{"formula": "CdSnTeO6", "sg": "P312", "case": "on the lattice of CdGeTeO6", "xc": "HSE", "average distance from each atom to its closest neighbor [Å]": 1.950, "average Sn-site bond length (6 nearest neighbors) [Å]": 2.012}
{"formula": "4H SiC(11-20)/monoclinic BiO2(100)", "xc": "r2SCAN+rVV10", "work of separation W_sep [J/m2]": 2.41, "closest atomic contact across the interface [Å]": 1.62, "interface dipole barrier [eV]": 0.64}
{"formula": "orthorhombic BiInS3", "sg": "Pnma", "case": "T/K = 300", "xc": "r2SCAN+rVV10", "median velocity of phonons carrying heat along the worst-conducting direction [km/s]": 1.3, "median τph (heat carriers, lowest-κ direction) [ps]": 26}
{"formula": "monoclinic NiRhY2", "sg": "P2_1/m", "xc": "r²SCAN", "Y 4d contribution to N(EF) in states per eV per Y atom": 0.56, "Ni 3d contribution to N(EF) in states per eV per Ni atom": 0.36, "Rh 4d contribution to N(EF) in states per eV per Rh atom": 0.29}
{"formula": "pyrochlore Ge2O7Tl2", "xc": "r²SCAN", "conduction-band effective mass [m₀]": 0.14}
{"formula": "ilmenite NiO3Ti", "case": "uniaxially strained by +4.5% along [1-100]", "xc": "PET-OMat-S (machine-learned potential)", "remark": "not the ground state", "lowest optical phonon frequency at Γ (imaginary shown as negative) [1/cm]": 172.3}
{"formula": "monoclinic BaO6RuSr2", "sg": "P2_1/c", "xc": "r²SCAN", "Pugh's ductility index (B/G)": 2.73, "longitudinal wave velocity [km/s]": 5.12, "shear wave velocity [km/s]": 2.54, "average sound speed v_avg [km/s]": 2.85, "Debye characteristic temperature [K]": 340, "κph,min [W m⁻¹ K⁻¹]": 0.91}
{"formula": "tetragonal Ni3P", "case": "(101) surface, a half-occupied layer of Ni termination above P and Ni", "xc": "r²SCAN", "work function φ [eV]": 4.9}
{"formula": "trigonal BaFeO6Sb", "sg": "P312", "case": "ISPIN = 1", "xc": "GGA-PBEsol", "cell volume per atom [Å3/atom]": 14}
{"formula": "cubic AmBr6NaRb2", "sg": "Fm-3m", "xc": "r2SCAN+rVV10", "first-neighbor distance r(Na–Br) [Å]": 2.80, "first-neighbor distance r(Am–Br) [Å]": 2.83, "first-neighbor distance r(Rb–Br) [Å]": 3.98}
{"formula": "monoclinic ordered CuGaSe0.5S1.5", "sg": "C2", "xc": "r²SCAN", "bulk modulus [GPa]": 81}
{"formula": "monoclinic C5HfTa5", "sg": "C2/m", "xc": "r²SCAN", "avg. Im ε_inter for λ from 800 to 2500 nm": 32}